Simulation summary

Sc4RuZn in P4/mmm | DFT-r2SCAN | convex hull distance ΔE_hull 44 meV per atom | E_coh 4.34 eV per atom | N(EF) 0.32 per eV per atom | band-structure Sommerfeld coefficient γ_band 4.56 mJ/(mol K²) | theoretical density 4.72 g cm⁻³
ordered Ta0.875Nb0.125 in I4/mmm | DFT-r2SCAN | convex hull distance ΔE_hull 9 meV per atom | E_coh 7.77 eV per atom | N(EF) 1.26 per eV per atom | band-structure Sommerfeld coefficient γ_band 2.97 mJ/(mol K²) | theoretical density 15.64 g cm⁻³ | SOC-corrected formation energy -0.001 eV per atom
CuCrO3 in C2/m | r2SCAN+U | convex hull distance ΔE_hull 72 meV per atom | N(EF) 0.39 per eV per atom | band-structure Sommerfeld coefficient γ_band 4.65 mJ/(mol K²) | theoretical density 5.52 g cm⁻³
Ba6Au3F in Cmc21 | DFT-r2SCAN | convex hull distance ΔE_hull 33 meV per atom | E_coh 3.43 eV per atom | N(EF) 0.95 per eV per atom | band-structure Sommerfeld coefficient γ_band 22.5 mJ/(mol K²) | theoretical density 6.00 g cm⁻³ | SOC-corrected formation energy -1.098 eV per atom